First-principles data

r2SCAN predicts that orthorhombic C₄Nb₃Ta (Cmmm) has a conventional cell volume of 179.5 Å³ and a number of atoms in the cell of 16.